First-principles data

* rhombohedral CuYF6 (R-3), 300 K: r²SCAN frequency below which heat is carried in 100 nm grains (50%) 48 cm-1, frequency below which heat is carried in 100 nm grains (90%) 245 cm-1